Calculated properties

Task: estimate the HSE06 result for LaO3 (Cmcm) (remark: the magnetic order is undecided).
Answer: net moment 0.00 μB/formula unit

Task: estimate the LAK result for CoCdO2 (P-4m2).
Answer: magnetic moment 0.00 μB per formula unit